First-principles data

Within r2SCAN, RuV2O6 (P2_1, no. 4) is found to have a conventional cell volume of 180.2 Å³ and a number of atoms in the cell of 18. Within PET-OMat-S (machine-learned potential), NaFeF3 (Cmcm, no. 63) is found to have a conventional cell volume of 248.0 Å³ and a number of atoms in the cell of 20. YMg11Cu (C2/m, no. 12) was studied in r2SCAN, where its conventional cell volume (26 atoms) equals 575.9 Å³. Within r2SCAN, Mn2CoSn (F-43m, no. 216) is found to have a conventional cell volume of 238.7 Å³ and a number of formula units Z of 4. Sb2Se3 (P2_1/m, no. 11) was studied in PBEsol, where its conventional cell volume (10 atoms) equals 284.1 Å³. Within r2SCAN, GaN (P4_2/mnm, no. 136) is found to have a conventional cell volume of 95.12 Å³ and a number of atoms in the cell of 8. Ta3Os4IrB2 (P4/mbm, no. 127) was studied in PBE, where its conventional cell volume (Z = 2) equals 275.6 Å³. Within r2SCAN, Mo5Re2C5 (P-6m2, no. 187) is found to have a conventional cell volume (12 atoms) of 133.4 Å³.